DFT results

Within r2SCAN+rVV10, Nb$_{3}$Ge(111)/Xe(111) is found to have a minimum atom–atom distance between film and substrate of 3.17 Å and an interface dipole of 1.40 eV.
Pnma PtSi(100) on I41/a HfGeO4(112) was studied in r2SCAN+rVV10, where its minimum atom–atom distance between film and substrate equals 1.65 Å and its interface dipole equals 0.467 eV.
Within r2SCAN+rVV10, TaN(11$\bar{2}$0) (P$\bar{6}$2m)/WC(10$\bar{1}$0) is found to have a minimum atom–atom distance between film and substrate of 2.13 Å.
RuAl(110)/Y$_{3}$Al$_{5}$O$_{12}$(110) was studied in r2SCAN+rVV10, where its minimum atom–atom distance between film and substrate equals 1.91 Å.
Within r2SCAN+rVV10, Ag(110)/Sc$_{2}$Si$_{2}$O$_{7}$(010) is found to have a minimum atom–atom distance between film and substrate of 2.34 Å and an interface dipole of 0.82 eV.
Within r2SCAN+rVV10, Zn$_{2}$PN$_{3}$(100)/AlPO$_{4}$(10$\bar{1}$0) is found to have a minimum atom–atom distance between film and substrate of 1.91 Å.
Within r2SCAN+rVV10, TiC(100)/ZrS$_{2}$(0001) is found to have a minimum atom–atom distance between film and substrate of 2.75 Å and an interface dipole of -0.74 eV.
CrB(010)/SrBiO$_{3}$(010) was studied in r2SCAN+rVV10, where its minimum atom–atom distance between film and substrate equals 1.69 Å and its interface dipole equals -0.18 eV.
Within r2SCAN+rVV10, P63/mmc AuSn(10-11) on I-42m Cu2CdSiTe4(001) is found to have a minimum atom–atom distance between film and substrate of 2.62 Å.
Within r2SCAN+rVV10, Ta$_{2}$C(10$\bar{1}$0)/RuSi(100) is found to have a minimum atom–atom distance between film and substrate of 2.44 Å and an interface dipole of -0.50 eV.
Within r2SCAN+rVV10, Cu$_{15}$Si$_{4}$(110)/HoAuSn(110) is found to have a minimum atom–atom distance between film and substrate of 2.55 Å and an interface dipole of 0.44 eV.
P63/mmc Er(10-10) on Fd-3m Si(100) was studied in r2SCAN+rVV10, where its minimum atom–atom distance between film and substrate equals 2.74 Å and its interface dipole equals -0.86 eV.